Simulation summary

elemental silicon-I, Zn at a substitutional site next to Ni in an interstitial position (Zn_Si–Ni_i)
functional: HSE06
transition level above valence band (0/-1): 0.63 eV
transition level below conduction band (0/-1): 0.52 eV